DFT results

Formula  Symmetry  Case  Theory  Cutoff frequency for 50% of the phonon heat transport in 100 nm grains [1/cm]  Cutoff frequency for 90% of the phonon heat transport in 100 nm grains [1/cm]
CoGe₂O₆Sr  C2/c, #15  at 300 K  r²SCAN+U  74  215
HfZr2Se6  P-3m1  at 300 K  r²SCAN+rVV10  66  135
AlCa₂O₆Sb  P2₁/c, #14  at 300 K  r²SCAN  104  365
Al₂Mg₂S₅  P-3m1, #164  at 300 K  r²SCAN+rVV10  119  207
Ag₂CaO₁₂P₄  P4/nbm, #125  at 300 K  r²SCAN  94  495
PbIn2S4  Pnma  at 300 K  r²SCAN  50  163
MnRhS₄Ti  Cm, #8  at 300 K  r²SCAN  70  144
In₄MgMnS₈  R3m, #160  at 300 K  r²SCAN  46  107